Calculated properties

At the r2SCAN level, Ni₅InAs (space group P4/mmm) shows an elastic constant (C11) of 244 GPa, an elastic constant (C12) of 143 GPa, an elastic constant (C13) of 137 GPa, an elastic constant (C33) of 255 GPa, an elastic constant (C44) of 82.0 GPa and an elastic constant (C66) of 87.9 GPa.
At the r²SCAN+rVV10 level, Tl₃Sr₂PaTe₆ (space group C2/m) shows a distance to the next valence band of 0.65 eV.
At the r2SCAN level, Rb₃(O₂)F₂ (space group Immm) shows an electron density of states mass of 17 m_e, an effective density of conduction states at 300 K of 1.7e+21 per cm³, a distance to the next conduction band of its spin of 2.79 eV, a distance to the conduction bottom of the other spin of 2.77 eV, a hole mass of 8.4 m_e and a hole density of states mass of 12 m_e.
At the r2SCAN level, ScCo₆Si₆ (space group P6/mmm) shows an interband ε2 (0.5 eV) of 62, an interband ε2 (0.75 eV) of 29, an interband ε2 (1 eV) of 22, an interband ε2 (1.25 eV) of 22, an interband ε2 (1.5 eV) of 28 and an interband ε2 (2 eV) of 8.6.
At the r²SCAN and r²SCAN+rVV10 level, Zn₂In₂S₅ (space group R3m) shows a highest polar longitudinal frequency of 409 cm-1.
At the r2SCAN level, Y₄RhIr₃ (space group P4/mmm) shows a plasma frequency of 3.81 eV, a rms Fermi velocity of 6.10 ×10⁵ m/s, a resistivity times mean free path of 23.4 ×10⁻¹⁶ Ω m², a lowest plasma frequency of 3.62 eV, a highest plasma frequency of 4.17 eV and a resistivity times mean free path along best axis of 20.4 ×10⁻¹⁶ Ω m².
At the r2SCAN level, the (010) surface of Ca3Pd4Si4 (space group Immm) shows a surface energy of 1.18 J/m2.
At the full matrix elements in PBEsol, on HSE06's bands level, YAgTe₂ (space group P4̄2₁m) shows an electron mobility from full matrix elements of 77 cm²/(V s) and a hole mobility from full matrix elements of 110 cm²/(V s).